Simulation summary

| formula | space group | functional | remark | result |
|---|---|---|---|---|
| monoclinic Rh₃Ag₂Co₂ | Cm | HSE | doubtful: the cell isn't fully relaxed | cell volume V (Z = 2) 205.3 Å³; volume per atom 14.66 Å³ |
| hexagonal PdTiGe | P-62m | r²SCAN | - | unit cell volume 139.9 Å³; number of atoms in the cell 9; volume per atom 15.54 Å³ |
| hexagonal TiC | P6₃/mmc | r²SCAN | - | volume of the conventional unit cell 43.04 Å³; number of formula units Z 2 |
| hexagonal Ga₂Sr | P6/mmm | r2SCAN+rVV10 | - | unit-cell volume 75.93 Å³; number of atoms in the cell 3 |
| NaCuZrTe3 | Cmcm | r2SCAN+rVV10 | - | cell volume V 635.0 Å³; number of formula units Z 4 |
| monoclinic Fe₇O₁₁ | C2/c | r2SCAN+U | - | unit cell volume 727.9 Å³; number of formula units Z 4; volume per atom 10.11 Å³ |
| hexagonal CaBaSbH | P-6m2 | SevenNet-0 (machine-learned potential) | - | unit cell volume (4 atoms) 117.2 Å³ |
| monoclinic ZrULi₄N₄ | C2/m | r²SCAN | - | conventional cell volume 217.4 Å³; number of formula units Z 2 |
| orthorhombic HI | Cmc2₁ | PET-MAD-S 1.6+D3(BJ) (machine-learned potential) | - | volume of the unit cell (8 atoms) 220.7 Å³ |
| Hf2InC MAX phase | P63/mmc | GGA-PBEsol | - | unit cell volume 137.6 Å³; number of formula units Z 2 |
| cubic AlAu₃ | Pm-3m | GGA-PBEsol | - | unit cell volume (4 atoms) 65.89 Å³ |
| rhombohedral BiKS₂ | R-3m | GGA-PBEsol | doubtful: it relaxed to a cell whose proportions differ from the given one's by over 8% | cell volume V (hexagonal axes, Z = 3) 318.8 Å³; volume per atom 26.57 Å³ |
| tetragonal ZnCuO₂ | P4/mmm | GGA-PBE | - | cell volume V (Z = 1) 39.58 Å³ |
| tetragonal Bi₄Cr₂CaSr | P4mm | SevenNet-0 (machine-learned potential) | not the ground state | unit cell volume 234.0 Å³; number of formula units Z 1 |
| hexagonal AuYGe | P6₃mc | SevenNet-0 (machine-learned potential) | - | volume of the unit cell 128.2 Å³; number of atoms in the cell 6 |
| CoAl | R-3m | PET-OMat-S (machine-learned potential) | - | cell volume V (hexagonal axes) 69.53 Å³; number of formula units Z 3 |